{"formula": "Nb2VO7", "sg": "Cm", "xc": "r2SCAN+U+rVV10", "remark": "the magnetic order is undecided", "total spin moment [μB/formula unit]": 1.0}
{"formula": "FePS3", "sg": "C2/m", "xc": "PBE", "remark": "in its own antiferromagnetic order", "total spin moment [μB/formula unit]": 0.00}
{"formula": "kotulskite (PdTe)", "sg": "P63/mmc", "xc": "r2SCAN+rVV10", "total spin moment [μB/formula unit]": 0.00}
{"formula": "TlMn3Br8", "sg": "R-3m", "xc": "r2SCAN+U+rVV10", "total spin moment [μB/formula unit]": 14.60}
{"formula": "Cs2AgCoF6", "sg": "Fm-3m", "xc": "PBE", "remark": "other calculations of this phase find no net moment", "total spin moment [μB/formula unit]": 3.41}
{"formula": "HgP2", "sg": "P-3m1", "xc": "r2SCAN+rVV10", "total spin moment [μB/formula unit]": 0.00}
{"formula": "Cu3Au-type VPt3", "xc": "rev-vdW-DF2", "total spin moment [μB/formula unit]": 1.27}
{"formula": "MnNi5Zn6", "sg": "Immm", "xc": "r2SCAN", "total spin moment [μB/formula unit]": 3.60}
{"formula": "ErY2CuO6", "sg": "C2/m", "xc": "r2SCAN", "remark": "4f moments left out", "total spin moment [μB/formula unit]": 0.00}
{"formula": "Hf2ReH", "sg": "Immm", "xc": "rev-vdW-DF2", "total spin moment [μB/formula unit]": 0.00}
{"formula": "ErCoSn", "sg": "Pnma", "xc": "r2SCAN", "remark": "4f moments left out", "total spin moment [μB/formula unit]": 0.00}
{"formula": "Ba3BiSnO4", "sg": "P4/nmm", "xc": "r2SCAN", "total spin moment [μB/formula unit]": 0.00}
{"formula": "TaNb2Mn", "sg": "I4/mmm", "xc": "r2SCAN", "total spin moment [μB/formula unit]": 0.00}
{"formula": "La2Si", "sg": "I4/mcm", "xc": "r2SCAN", "total spin moment [μB/formula unit]": 0.00}
{"formula": "Fe2CuPt3Ni2", "sg": "Pmmm", "xc": "PBE", "remark": "not the ground state", "total spin moment [μB/formula unit]": 8.47}
{"formula": "CsPaO3", "sg": "Cmcm", "xc": "r2SCAN+rVV10", "total spin moment [μB/formula unit]": 0.00}
{"formula": "FeOCl", "sg": "Pmmn", "xc": "rev-vdW-DF2", "remark": "not the ground state", "total spin moment [μB/formula unit]": 3.90}
{"formula": "TiBr2", "sg": "P-3m1", "xc": "LDA", "total spin moment [μB/formula unit]": 0.00}
{"formula": "Sr6Mg2Sb2Te5", "sg": "R-3m", "xc": "r2SCAN+rVV10", "total spin moment [μB/formula unit]": 0.00}
{"formula": "KNO2", "sg": "P2_1/c", "xc": "r2SCAN", "total spin moment [μB/formula unit]": 0.00}
{"formula": "Ag2In2SeS3", "sg": "C2", "xc": "r2SCAN+rVV10", "total spin moment [μB/formula unit]": 0.00}
{"formula": "RuMn", "sg": "Cmmm", "xc": "WC", "remark": "not the ground state", "total spin moment [μB/formula unit]": 3.02}
{"formula": "Li2CuO2", "sg": "Immm", "xc": "r2SCAN+U", "total spin moment [μB/formula unit]": 0.00}
{"formula": "Dy3CuO", "sg": "Cmcm", "xc": "r2SCAN", "remark": "4f moments left out", "total spin moment [μB/formula unit]": 0.00}
{"formula": "Cr2NbO6", "sg": "P2/c", "xc": "r2SCAN+U", "remark": "the magnetic order is undecided", "total spin moment [μB/formula unit]": 2.00}
{"formula": "Zr3Ga2N2", "sg": "R-3m", "xc": "r2SCAN", "total spin moment [μB/formula unit]": 0.00}
{"formula": "AgZnAlO3", "sg": "P21", "xc": "r2SCAN", "total spin moment [μB/formula unit]": 0.00}
{"formula": "Gd3Ga5O12", "sg": "Ia-3d", "xc": "rev-vdW-DF2", "remark": "in its own antiferromagnetic order", "total spin moment [μB/formula unit]": 0.00}
{"formula": "BaAg2GeSi", "sg": "I4mm", "xc": "r2SCAN", "total spin moment [μB/formula unit]": 0.00}
{"formula": "NaTlFe2S4", "sg": "C2", "xc": "optB86b-vdW+U", "total spin moment [μB/formula unit]": 0.00}
{"formula": "TbYIn2Al4", "sg": "P4/mmm", "xc": "r2SCAN", "remark": "another spin order may be lower", "total spin moment [μB/formula unit]": 5.95}
{"formula": "CoNi4", "sg": "R-3m", "xc": "r2SCAN", "total spin moment [μB/formula unit]": 4.81}